DFT results

With r²SCAN, we obtain for the (011) surface of La4Cu3MoO12 (space group P21/m) (ending in O over 2 O and La2MoO) a local moment on the copper atoms nearest the surface of 0.49 μB. With r2SCAN+U, we obtain for a monoclinic Ca3MnFe2O8(100) slab (space group P21) (terminated by a half-occupied layer of O, with O beneath) a local moment on the iron atoms nearest the surface of 3.67 μB and a local moment on the manganese atoms nearest the surface of 2.42 μB. Calculations on a monoclinic GdP5(10-1) slab (space group P21/m) (terminated by 2 P, with GdP2 beneath) with r²SCAN yield a local moment on the gadolinium atoms nearest the surface of 7.04 μB. Calculations on a X1-Gd2SiO5(010) slab (O-terminated, with GdO beneath) with r²SCAN yield a local moment on the gadolinium atoms nearest the surface of 6.83 μB. Calculations on a monoclinic Lu5Ru2O12(11-2) slab (space group C2/m) (O-terminated, with RuO4 beneath) with r²SCAN yield a local moment on the ruthenium atoms nearest the surface of 0.90 μB. With r2SCAN+U, we obtain for a monoclinic CaCrF5(11-2) slab (space group C2/c) (F-terminated, with F, F and Ca2Cr2F4 beneath) a local moment on the chromium atoms nearest the surface of 2.36 μB. With r²SCAN, we obtain for a tetragonal Sc3Ag4(101) slab (space group I4/mmm) (terminated by a half-occupied layer of Sc, with Ag and Sc beneath) a local moment on the scandium atoms nearest the surface of 0.24 μB. Calculations on a monoclinic ZnMoF5(001) slab (space group C2/c) (terminated by a half-occupied layer of ZnF, with F beneath) with r2SCAN+U yield a local moment on the molybdenum atoms nearest the surface of 1.50 μB. Calculations on the (210) surface of Co2B (space group Pnma) (ending in B over Co) with r²SCAN yield a local moment on the cobalt atoms nearest the surface of 1.81 μB. Calculations on a tetragonal Ba2MnTaO6(001) slab (space group I4/mmm) (terminated by a half-occupied layer of Ba, with O beneath) with r2SCAN+U yield a local moment on the manganese atoms nearest the surface of 3.19 μB. With r²SCAN, we obtain for the (01-12) surface of BaGdO2 (space group R-3m) (ending in half a plane of BaGd over O) a local moment on the gadolinium atoms nearest the surface of 6.84 μB.